* Zn₃Ga₂O₆ (R3m): r²SCAN modulus of elasticity in shear 51 GPa, Young's modulus of elasticity 139 GPa
* SiO₂(100) [P4₃2₁2]/rhombohedral Sb₂Te₃(0001) interface: r2SCAN+rVV10 with HSE06 band edges valence-band offset (SiO₂ minus Sb₂Te₃) -3.59 eV, conduction-band offset (SiO₂ minus Sb₂Te₃) 3.79 eV
* A-site-ordered perovskite YCr₄Cu₃O₁₂: optB88-vdW magnetic moment per atom 0.30 μB/atom
* La₂AgAu₄Si₃ (P-4m2): r²SCAN wavelength of the dip in R(λ) 720 nm, reflectivity at the dip 47 %